DFT results

r2SCAN meta-GGA predicts that CaCoRuSi2 (I-4m2) has an interband ε2 (3 eV) of 11 and an interband ε2 (5 eV) of 5.8. r2SCAN meta-GGA predicts that Ge1 P3 Sc8 Te4 (R3̄m) has an interband ε2 (0.5 eV) of 2.0, an interband ε2 (0.75 eV) of 1.4, an interband ε2 (1 eV) of 2.9, an interband ε2 (1.25 eV) of 5.4, an interband ε2 (1.5 eV) of 11 and an interband ε2 (2 eV) of 11. r2SCAN+rVV10 predicts that As1 Ba1 F1 (C2/m) has an interband ε2 (3 eV) of 5.2 and an interband ε2 (5 eV) of 4.8. r2SCAN meta-GGA gives the V-Cr-Mn compound V₃Cr₄Mn (P4/mmm) an interband ε2 (3 eV) of 30 and an interband ε2 (5 eV) of 9.9. r2SCAN meta-GGA predicts that ordered Mg₁.₅Zn₀.₅In (Ibam) has an interband ε2 (3 eV) of 9.3 and an interband ε2 (5 eV) of 1.7. r2SCAN meta-GGA predicts that Y2CoNiSi4 (Amm2) has an interband ε2 (3 eV) of 13 and an interband ε2 (5 eV) of 9.8. r2SCAN meta-GGA predicts that Hf₂CuAs₃ (hafnium copper arsenide) (P4̄m2) has an interband ε2 (3 eV) of 9.9 and an interband ε2 (5 eV) of 13. r2SCAN meta-GGA gives BaAg6Au6 (Immm) an interband ε2 (0.5 eV) of 90, an interband ε2 (0.75 eV) of 62, an interband ε2 (1 eV) of 38, an interband ε2 (1.25 eV) of 31, an interband ε2 (1.5 eV) of 17 and an interband ε2 (2 eV) of 9.5. r2SCAN meta-GGA gives the Co-Pd-In compound CoPdIn₂ (P4/mmm) an interband ε2 (0.5 eV) of 20, an interband ε2 (0.75 eV) of 19, an interband ε2 (1 eV) of 10, an interband ε2 (1.25 eV) of 9.6, an interband ε2 (1.5 eV) of 9.4 and an interband ε2 (2 eV) of 14. r2SCAN meta-GGA gives Hf3ZrNi2 (Cmcm) an interband ε2 (0.5 eV) of 131, an interband ε2 (0.75 eV) of 95, an interband ε2 (1 eV) of 56, an interband ε2 (1.25 eV) of 45, an interband ε2 (1.5 eV) of 33 and an interband ε2 (2 eV) of 22. r2SCAN meta-GGA gives Ca₅Ni₂Sb (calcium nickel antimonide) (I4/mcm) an interband ε2 (3 eV) of 10 and an interband ε2 (5 eV) of 3.6. r2SCAN meta-GGA gives HfVB₄ (hafnium vanadium boride) (P6/mmm) an interband ε2 (0.5 eV) of 15, an interband ε2 (0.75 eV) of 19, an interband ε2 (1 eV) of 28, an interband ε2 (1.25 eV) of 34, an interband ε2 (1.5 eV) of 32 and an interband ε2 (2 eV) of 15. r2SCAN meta-GGA predicts that the La-Y-Mg compound LaY₂Mg (P4/mmm) has an interband ε2 (0.5 eV) of 37, an interband ε2 (0.75 eV) of 32, an interband ε2 (1 eV) of 37, an interband ε2 (1.25 eV) of 29, an interband ε2 (1.5 eV) of 23 and an interband ε2 (2 eV) of 21. r2SCAN meta-GGA predicts that Ca2NiSi2 (C2/m) has an interband ε2 (0.5 eV) of 27, an interband ε2 (0.75 eV) of 18, an interband ε2 (1 eV) of 18, an interband ε2 (1.25 eV) of 15, an interband ε2 (1.5 eV) of 12 and an interband ε2 (2 eV) of 15. r2SCAN meta-GGA predicts that NdOs₄P₁₂ skutterudite has an interband ε2 (0.5 eV) of 21, an interband ε2 (0.75 eV) of 9.6, an interband ε2 (1 eV) of 4.7, an interband ε2 (1.25 eV) of 4.3, an interband ε2 (1.5 eV) of 4.1 and an interband ε2 (2 eV) of 13. r2SCAN meta-GGA predicts that Sc4Ga2Al5 (P2/m) has an interband ε2 (3 eV) of 15 and an interband ε2 (5 eV) of 11. r2SCAN meta-GGA predicts that NaNbB₄ (sodium niobium boride) (P6/mmm) has an interband ε2 (3 eV) of 9.8 and an interband ε2 (5 eV) of 9.5. r2SCAN meta-GGA predicts that Sr2Rh4Bi3 (Cmce) has an interband ε2 (3 eV) of 9.7 and an interband ε2 (5 eV) of 8.3. r2SCAN meta-GGA gives the Sc-Zr-Al compound ScZr₅Al₆ (Immm) an interband ε2 (0.5 eV) of 67, an interband ε2 (0.75 eV) of 39, an interband ε2 (1 eV) of 23, an interband ε2 (1.25 eV) of 18, an interband ε2 (1.5 eV) of 18 and an interband ε2 (2 eV) of 17. r2SCAN meta-GGA gives the Sc-Pt-Au compound Sc₂PtAu (P4/mmm) an interband ε2 (3 eV) of 4.1 and an interband ε2 (5 eV) of 13. r2SCAN meta-GGA predicts that the Cu-Au-Zn compound Cu₂Au₆Zn (P4₂/mnm) has an interband ε2 (3 eV) of 8.1 and an interband ε2 (5 eV) of 4.9. r2SCAN meta-GGA predicts that AgCu2TeSe (P21/m) has an interband ε2 (3 eV) of 7.6 and an interband ε2 (5 eV) of 7.8. r2SCAN meta-GGA gives the La-Rh-Pd-In compound La₃Rh₂PdIn₃ (P6̄2m) an interband ε2 (3 eV) of 12 and an interband ε2 (5 eV) of 7.7. r2SCAN meta-GGA gives Zr₂Pt₃Si₄ (zirconium platinum silicide) (Cmce) an interband ε2 (3 eV) of 15 and an interband ε2 (5 eV) of 11.